{"compound": "MoTa2VC2", "space_group": "Pm", "method": "rev-vdW-DF2", "remark": "doubtful: it includes the strain energy of another functional's geometry", "formation energy from the elements [eV per atom]": -0.49}
{"compound": "Ni5SiTe2", "space_group": "I4/mmm", "method": "r2SCAN+rVV10", "average Bader charge of Ni [e]": -0.08, "average Bader charge of Si [e]": 0.47, "average Bader charge of Te [e]": -0.04}